Simulation summary

compound  space group  case  method  V/N [Å³ per atom]
MoP$_2$  C2/m, #12  -3% biaxial strain in the (001) plane  WC  14